TlAl(BO<sub>3</sub>)<sub>2</sub> (R-3, No. 148) by HSE06 -> calculated direct band gap 4.29 eV, calculated band gap including spin-orbit coupling 4.02 eV, calculated min. direct gap (incl. SOC) 4.30 eV
P-4m2 AlInP2(100) [zincblende (110)] on C2/m Gd3BiO3(100) by r²SCAN+rVV10 -> separation work 1.54 J m-2, shortest nearest-neighbour distance across the interface 1.81 Å, dipole potential step across the interface 1.64 eV